Simulation summary

Y2ZnAl3 (#194) by r²SCAN -> abs. cross section per particle volume (small sphere in water, 400–700 nm) 13 μm²/μm³, abs. cross section per particle volume (small sphere in water, 700–1350 nm) 6.0 μm²/μm³
MnPd6Cu2 (#12) by r²SCAN (remark: metallic, and in good metals electrons carry most of the heat) -> B/G 3.05, longitudinal speed of sound 4.77 km/s, sound velocity v_T (shear mode) 2.27 km/s, average elastic wave velocity v_m 2.56 km/s, Debye characteristic temperature 315 K, κ_ph,min 0.88 W/mK
HfCoNiSi2 (#119) by rVV10 -> electronic DOS in a window of about ±0.2 eV centered on the Fermi energy 0.578 states/eV per atom, spin polarization P close to the Fermi level 2.90 %, largest local spin magnetic moment μ_spin 0.537 Bohr magnetons
AlS (aluminium monosulfide) (#166) by HSE06 -> calculated electronic band gap 2.5 eV
TlCrS2 (#160), (0001) face by r²SCAN -> E_surf 0.1 J/m^2
ordered CuIn0.5Al0.5S2 (#121), In vacancy (V_In), at the chemical potential limit most favorable to the defect by r2SCAN with HSE06 band edges (remark: further charges may be stable) -> formation energy at the VBM for charge state +1 3.01 eV, formation energy at the VBM for charge state 0 3.07 eV, formation energy at the VBM for charge state -1 3.37 eV, formation energy at the VBM for charge state -3 5.12 eV
LaRu2GeN (#63) by r²SCAN -> superconducting critical temperature T_c at μ* = 0.10 0.80 K, superconducting critical temperature T_c at μ* = 0.16 0.10 K
Hg2ZnTe3 (Cc) by r²SCAN -> κ_L along the highest-κ direction at 300 K (r2SCAN, BTE) 0.81 W/mK, κ_L/κ_L,bulk for a grain size of 50 nm (r2SCAN, 300 K) 54.7 %
C26H10F8 (#2) by r2SCAN+rVV10 -> C–H nearest-neighbor distance 1.08 Å, C–F nearest-neighbor distance 1.33 Å, smallest carbon–carbon separation d_min 1.36 Å
FeAsO4 (iron(III) arsenate) (#2), Co on the Fe site (Co_Fe), on 1 of 10 sublattice sites by r2SCAN+rVV10 -> calculated widest gap in the density of states around E_F 1.166 eV, calculated E_LUMO − E_HOMO 1.166 eV
RuNi2AgCu4 (R-3m) by r²SCAN -> heat of formation 0.2 eV/atom
Hf6CrBi2 (#189) by r²SCAN -> N_5d(E_F) of Hf in states/(eV·Hf atom) 0.63, N_3d(E_F) of Cr in states/(eV·Cr atom) 0.67, N_6s(E_F) of Bi in states/(eV·Bi atom) 0.003, N_6p(E_F) of Bi in states/(eV·Bi atom) 0.069
M-type hexaferrite BaM by HSE06 -> calculated electronic band gap 2.7 eV
Ac4N2Te2Se (#12) by HSE06 -> calculated electronic band gap 1.6 eV
CaMg2 (#227) by r²SCAN -> heat of formation -0.1 eV/atom [measured: CaMg2 (P63/mmc): formation enthalpy -9.7 kcal/mol (298 K)]
ordered CsNa0.5Li0.5Se (#115) by HISS -> calculated electronic band gap 3.6 eV
Nb3Se3S (#176), random substitutional alloy by r²SCAN -> average first-neighbour Nb–Se interatomic distance 2.66 Å, average first-neighbour Nb–S interatomic distance 2.57 Å
Mg3V2Si4O14 (C2/c) by r2SCAN+U -> m_e* along c 14 m0
Th2B2C3 (#58) by r²SCAN -> modulus of elasticity in shear 97.6 GPa, elastic modulus (E) 244 GPa, Poisson's coefficient ν 0.25, crystal density 9.02 g/cm3, K 162 GPa, elastic anisotropy index Aᵁ 0.38
Fe(110) on top of ScPO4(100) by r2SCAN+rVV10 (remark: this method failed a lab check: a work of adhesion's change between two substrates) -> ideal work of separation (W_sep) 1.00 J/m^2, min(W_sep, 2γ_metal) 1.00 J/m^2, angle of contact 130 deg
Mg2Cu3As (#166) by PBEsol+SOC -> electronic DOS in a window of about ±0.2 eV centered on the Fermi energy 0.266 states/eV per atom
HfRuTe (#216) by PET-MAD-S 1.6 (machine-learned potential) -> lowest zone-center optical phonon frequency (negative if imaginary) 162.1 cm⁻¹
tetragonal PbTiO3(100)/cubic ZnTe(110) by r2SCAN+rVV10 -> separation work 0.510 J/m^2, shortest interatomic distance across the interface 1.99 Å, dipole-induced potential shift at the interface -0.506 eV
SrGa6 (#123), neutral B interstitial (B_i), 28-atom supercell by r²SCAN -> electronic DOS in a window of about ±0.4 eV centered on the Fermi energy 0.289 states/eV per atom